{"compound": "Br1 H3 Pb2", "space_group": "P3̄m1", "method": "PBEsol", "volume of the conventional unit cell [Å³]": 102.5, "number of formula units Z": 1}
{"compound": "ordered PbGe₀.₂₅Sn₀.₇₅", "space_group": "Cmm2", "method": "r²SCAN", "volume of the conventional unit cell (16 atoms) [Å³]": 589.9}
{"compound": "C1 In2", "space_group": "P6₃/mmc", "method": "r2SCAN+SOC", "volume of the conventional unit cell (Z = 2) [Å³]": 113.4}
{"compound": "cubic NbN", "method": "LDA", "volume of the conventional unit cell [Å³]": 84.75, "number of formula units Z": 4}
{"compound": "Cr1 Rh6 Ta1", "space_group": "P4/mmm", "method": "r²SCAN", "volume of the conventional unit cell [Å³]": 112.2, "number of atoms in the cell": 8}
{"compound": "Ge2 Pd1 Pt1", "space_group": "Pmn2₁", "method": "PBE", "volume of the conventional unit cell (Z = 2) [Å³]": 133.9}
{"compound": "Cl12 Cs4 Ge1 Hf1", "space_group": "R3̄m", "method": "PET-OMat-S (machine-learned potential)", "volume of the conventional unit cell (hexagonal axes, 54 atoms) [Å³]": 1821}
{"compound": "Mg2 N4 Si1 Sn1", "space_group": "C2", "method": "SevenNet-l3i5 (machine-learned potential)", "volume of the conventional unit cell (32 atoms) [Å³]": 400.3, "volume per atom [Å³]": 12.51}
{"compound": "ZrSbSe2", "space_group": "P-3m1", "method": "r2SCAN+rVV10", "volume of the conventional unit cell (Z = 2) [Å³]": 221.1}
{"compound": "zinc-blende SiGe", "method": "GFN1-xTB (tight binding)", "volume of the conventional unit cell [Å³]": 185.1, "number of formula units Z": 4, "volume per atom [Å³]": 23.14}
{"compound": "I6 Mg2 Pb1", "space_group": "P3̄m1", "method": "HSE06+D3", "volume of the conventional unit cell [Å³]": 311.6, "number of atoms in the cell": 9, "volume per atom [Å³]": 34.62}
{"compound": "Al1 Ni3 U2", "space_group": "P6₃/mmc", "method": "PBEsol", "volume of the conventional unit cell [Å³]": 174.7, "number of formula units Z": 2}